First-principles data

LaPdGe3 [P2/m]
functional: DFT (r2SCAN)
C_abs/V of a small sphere in water (400–700 nm): 14 μm²/μm³
C_abs/V of a small sphere in water (700–1350 nm): 5.4 μm²/μm³

SrPd4Ga2Al [R-3m, rhombohedral]
functional: DFT (r2SCAN)
C_abs/V of a small sphere in water (400–700 nm): 35 μm²/μm³
C_abs/V of a small sphere in water (700–1350 nm): 3.6 μm²/μm³

TaCo3B2 [P6/mmm, hexagonal]
functional: DFT (r2SCAN)
C_abs/V of a small sphere in water (400–700 nm): 15 μm²/μm³
C_abs/V of a small sphere in water (700–1350 nm): 3.1 μm²/μm³

Ti3Ir2Au [P4/mmm]
functional: DFT (r2SCAN)
C_abs/V of a small sphere in water (400–700 nm): 11 μm²/μm³
C_abs/V of a small sphere in water (700–1350 nm): 5.0 μm²/μm³

CuSbSe [P213]
functional: DFT (r2SCAN)
C_abs/V of a small sphere in water (400–700 nm): 15 μm²/μm³
C_abs/V of a small sphere in water (700–1350 nm): 4.9 μm²/μm³

Sr3Ag2Si4 [C2/m, monoclinic]
functional: DFT (r2SCAN)
C_abs/V of a small sphere in water (400–700 nm): 14 μm²/μm³
C_abs/V of a small sphere in water (700–1350 nm): 7.4 μm²/μm³

Cu2InGa3 [P-4m2]
functional: DFT (r2SCAN)
C_abs/V of a small sphere in water (400–700 nm): 7.5 μm²/μm³
C_abs/V of a small sphere in water (700–1350 nm): 3.5 μm²/μm³

Mg2AgZnGa [P21/m]
functional: DFT (r2SCAN)
C_abs/V of a small sphere in water (400–700 nm): 9.1 μm²/μm³
C_abs/V of a small sphere in water (700–1350 nm): 2.9 μm²/μm³

La6GeAs2S3 [C2/m, monoclinic]
functional: r2SCAN+rVV10
C_abs/V of a small sphere in water (400–700 nm): 12 μm²/μm³
C_abs/V of a small sphere in water (700–1350 nm): 14 μm²/μm³

VAs [P-6m2, hexagonal]
functional: DFT (r2SCAN)
C_abs/V of a small sphere in water (400–700 nm): 15 μm²/μm³
C_abs/V of a small sphere in water (700–1350 nm): 4.6 μm²/μm³

Zr4Ta3 [P6/mmm, hexagonal]
functional: DFT (r2SCAN)
C_abs/V of a small sphere in water (400–700 nm): 11 μm²/μm³
C_abs/V of a small sphere in water (700–1350 nm): 4.1 μm²/μm³

Sc2Zr2Ir3 [R-3m, rhombohedral]
functional: DFT (r2SCAN)
C_abs/V of a small sphere in water (400–700 nm): 13 μm²/μm³
C_abs/V of a small sphere in water (700–1350 nm): 4.2 μm²/μm³

Sb [Im-3m]
functional: r2SCAN+rVV10
C_abs/V of a small sphere in water (400–700 nm): 4.2 μm²/μm³
C_abs/V of a small sphere in water (700–1350 nm): 1.5 μm²/μm³

CrAl2 [Pnma, orthorhombic]
functional: DFT (r2SCAN)
C_abs/V of a small sphere in water (400–700 nm): 14 μm²/μm³
C_abs/V of a small sphere in water (700–1350 nm): 4.2 μm²/μm³

ScPt5B [P4/mmm, tetragonal]
functional: DFT (r2SCAN)
C_abs/V of a small sphere in water (400–700 nm): 9.0 μm²/μm³
C_abs/V of a small sphere in water (700–1350 nm): 5.9 μm²/μm³

Th2Ag [I4/mcm, tetragonal]
functional: DFT (r2SCAN)
C_abs/V of a small sphere in water (400–700 nm): 11 μm²/μm³
C_abs/V of a small sphere in water (700–1350 nm): 2.7 μm²/μm³